First-principles data

CsAgHfTe3 [P21/m], Cs on Ag's site, in the growth that favours it most | r2SCAN+rVV10 with HSE06 band edges | midgap formation energy: 2.79 eV
barium bismuth oxide Ba$_2$Bi$_2$O$_7$ [Imma], nitrogen replacing oxygen, position 4e, fractional coordinates 0, 0.25, 0.85, with the crystal's decomposition phases as atomic reservoirs | r2SCAN with HSE06 band edges (remark: further charges may be stable) | midgap formation energy: 3.33 eV
SnBeAsP [I2$_1$2$_1$2$_1$], tin-on-beryllium antisite defect, in the growth limit that most favours this defect | r2SCAN with HSE06 band edges (remark: further charges may be stable) | midgap formation energy: 1.39 eV
Ag$_3$BO$_3$ [R-3c], fluorine replacing oxygen, host decomposition products as atomic reservoirs | r2SCAN with HSE06 band edges | midgap formation energy: 1.38 eV
Ca$_2$Ge$_3$O$_8$ [C2/m], cobalt replacing germanium, 2a site (0, 0, 0), most favorable growth conditions for the defect | r2SCAN with HSE06 band edges | midgap formation energy: 0.47 eV
YPSe$_3$S [P-1], selenium vacancy, 2i site at (0.12, 0.53, 0.77), under the growth conditions most favorable for the defect | r2SCAN+rVV10 with HSE06 band edges (remark: further charges may be stable) | midgap formation energy: 1.14 eV
cadmium beryllium sulfide CdBeS$_2$ [Pna2$_1$], nitrogen replacing sulfur, 4a site (0.05, 0.6, 0.66), most favorable growth conditions for the defect | r2SCAN with HSE06 band edges | midgap formation energy: 1.91 eV
mercury zinc sulfide HgZnS$_2$ [Cm], zinc-on-mercury antisite defect, 2a site (0, 0, 0), most favorable growth conditions for the defect | r2SCAN with HSE06 band edges | midgap formation energy: -0.03 eV